At the r²SCAN level, Hf2Mn2Ga [P4/mbm] shows a Hf 5d partial density of states at the Fermi level per eV per Hf atom of 0.69, a Mn 3d partial density of states at the Fermi level per eV per Mn atom of 0.46, a Ga 4s partial density of states at the Fermi level per eV per Ga atom of 0.025 and a Ga 4p partial density of states at the Fermi level per eV per Ga atom of 0.29.

At the r²SCAN level, ZnIn2Ga3 [Cm] shows a Zn 3d partial density of states at the Fermi level per eV per Zn atom of 0.010, an In 5s partial density of states at the Fermi level per eV per In atom of 0.13, an In 5p partial density of states at the Fermi level per eV per In atom of 0.24, a Ga 4s partial density of states at the Fermi level per eV per Ga atom of 0.083 and a Ga 4p partial density of states at the Fermi level per eV per Ga atom of 0.25.